DFT results

Crystal  Symmetry  Theory  Result
RbAuTe  No. 194  r2SCAN+rVV10  dNN(Au–Te) 2.72 Å; dNN(Rb–Au) 3.73 Å
GdMgB5O10  No. 14  r²SCAN  dNN(B–O) 1.34 Å; dNN(Mg–O) 2.06 Å; dNN(Gd–O) 2.30 Å